First-principles data

Formula	Space group	Theory	Volume in a learned potential, at its own relaxed structure [Å³ per atom]	Formation energy in a learned potential, at its own relaxed structures [eV per atom]	Energy above rivals in a learned potential, at its own relaxed structures [meV per atom]
Ga3Zr3N7	P-4m2, #115	the learned potential PET-MAD, at its own relaxed structure and not DFT's	11.76	-1.196	85